Computed values

r2SCAN+rVV10 gives monoclinic C$_{14}$H$_{24}$Si$_2$ (C2/m, No. 12) a unit cell volume of 758.6 Å³ and a number of atoms in the cell of 80.

rev-vdW-DF2 gives hexagonal NbW$_3$Se$_6$Te$_2$ (P-6m2, No. 187) a unit cell volume (Z = 1) of 263.3 Å³.

r2SCAN+rVV10 gives ZnIn2S4 (P3m1) a unit cell volume of 158.8 Å³ and a number of formula units Z of 1.

DFT-PBEsol predicts that Mg2La3B (P2/m) has a unit cell volume (Z = 1) of 166.1 Å³ and a volume per atom of 27.68 Å³.

r2SCAN+U predicts that cubic CuPd$_2$O$_4$ (Fd-3m, No. 227) has a cell volume V of 645.1 Å³, a number of formula units Z of 8 and a volume per atom of 11.52 Å³.

PET-OMat-S (machine-learned potential) predicts that monoclinic TiPd$_2$Ag$_4$ (C2/m, No. 12) has a conventional cell volume (Z = 2) of 233.4 Å³.

rVV10 gives monoclinic Sb$_3$AsSe$_6$ (P2$_1$/m, No. 11) a unit cell volume (Z = 2) of 577.8 Å³ and a volume per atom of 28.89 Å³.

DFT-r2SCAN gives Fe22GaB6 (F-43m) a cell volume V (116 atoms) of 1216 Å³.

DFT-PBE predicts that cubic ordered Sn$_{0.75}$Si$_{0.25}$C (P-43m, No. 215) has a conventional cell volume (8 atoms) of 117.5 Å³.

DFT-r2SCAN gives tetragonal Mg$_2$MoCo$_5$B$_2$ (P4/mbm, No. 127) a unit-cell volume of 219.6 Å³ and a number of atoms in the cell of 20.

DFT-r2SCAN predicts that BaLaGa2O6 (Fm-3m) has a unit cell volume (Z = 4) of 487.9 Å³.

r2SCAN+rVV10 predicts that Li₂PRb (Pmmn) has a unit-cell volume of 184.5 Å³, a number of atoms in the cell of 8 and a volume per atom of 23.06 Å³.

DFT-r2SCAN gives trigonal Ge$_6$SSe$_4$Te (P3m1, No. 156) a unit cell volume of 286.9 Å³ and a number of atoms in the cell of 12.

PBE+D3 gives hexagonal Cu$_3$P (P6$_3$/mmc, No. 194) a cell volume V (8 atoms) of 98.00 Å³.

DFT-PBEsol gives rhombohedral Ga$_4$BN$_2$P$_3$ (R3m, No. 160) a volume of the unit cell (hexagonal axes, Z = 3) of 459.8 Å³ and a volume per atom of 15.33 Å³.

DFT-r2SCAN predicts that Mn(BH4)2 (I41/acd) has a cell volume V (Z = 8) of 705.8 Å³.

r2SCAN+rVV10 predicts that tetragonal Sr$_3$Fe$_2$O$_4$Cl$_2$ (I4/mmm, No. 139) has a unit cell volume (22 atoms) of 347.9 Å³.

DFT (LDA) predicts that cubic FeSi (F-43m, No. 216) (remark: doubtful) has a unit cell volume (Z = 4) of 126.6 Å³.

DFT-HSE06 predicts that tetragonal NiTa$_2$O$_6$ (P4$_2$/mnm, No. 136) has a cell volume of 203.6 Å³ and a number of formula units Z of 2.

PET-MAD-S 1.6+D3(BJ) (machine-learned potential) gives trigonal YInN$_2$ (P-3m1, No. 164) a volume of the unit cell (12 atoms) of 161.3 Å³.

r2SCAN+rVV10 gives tetragonal Lu$_2$Zn$_2$AsSbO$_2$ (P4mm, No. 99) a unit cell volume (Z = 1) of 139.2 Å³ and a volume per atom of 17.40 Å³.

DFT-PBEsol predicts that cubic NiInGe (F-43m, No. 216) has a conventional cell volume (Z = 4) of 206.2 Å³.

DFT-r2SCAN predicts that rutile SnO2 (P42/mnm) has a conventional cell volume (6 atoms) of 72.60 Å³.

DFT-r2SCAN gives tetragonal SnS (P4/nmm, No. 129) (remark: doubtful: it relaxed to a cell whose proportions differ from the given one's by over 8%) a volume of the conventional unit cell of 106.9 Å³ and a number of formula units Z of 2.